KV2F6 (P4/mmm) by r2SCAN+U -> total spin moment per formula unit 0.00 μB
ReOCl3 (C2/m) by r²SCAN -> total spin moment per formula unit 0.00 μB
GaAl3N4 (Pm) by HSE06+D3 -> total spin moment per formula unit 0.00 μB
Fe3O4 (F-43m) by GGA-PBE (remark: another spin order may be lower) -> total spin moment per formula unit 8.90 μB
Li2Ru4Ga2Al3 (I4/mmm) by r2SCAN+rVV10 -> total spin moment per formula unit 0.00 μB
Li10CoSn3O12 (C2) by PBE+U (remark: another spin order may be lower) -> total spin moment per formula unit 2.99 μB
La13Rh4Sb9Te4 (R3) by GGA-PBEsol -> total spin moment per formula unit 0.00 μB
BaV2Sb2 (Pmm2) by r²SCAN -> total spin moment per formula unit 0.00 μB
Ti2O3 (Immm) by HSE -> total spin moment per formula unit 0.00 μB
V2Fe (I4/mmm) by GGA-PBEsol -> total spin moment per formula unit 0.20 μB
Mg7V (I4/mmm) by LDA -> total spin moment per formula unit 0.00 μB
Co8InB15O32 (P1) by r2SCAN+U -> total spin moment per formula unit 0.00 μB